Within DFT (r2SCAN), Na<sub>2</sub>MgRhO<sub>4</sub> (P2/m, #10) is found to have a Bader volume averaged over Na sites of 7.5 Å3, a Bader volume averaged over Mg sites of 4.5 Å3, a Bader volume averaged over Rh sites of 11.3 Å3 and a Bader volume averaged over O sites of 13.4 Å3.